DFT results

r2SCAN gives Zr$_{5}$Co$_{4}$Ni (space group P4/mmm) a total magnetic moment of 0.00 μB per formula unit.
PBE gives PbHfS$_{3}$ (space group Pnma) a magnetic moment of 0.00 μB/formula unit.
revTPSS predicts that HfMnRhCo (space group F$\bar{4}$3m) (remark: another spin order may be lower) has a net moment per formula unit of 5.01 μB.
r2SCAN predicts that Pd$_{2}$Sb (space group P6$_{3}$/mmc) has a magnetic moment of 0.00 μB per formula unit.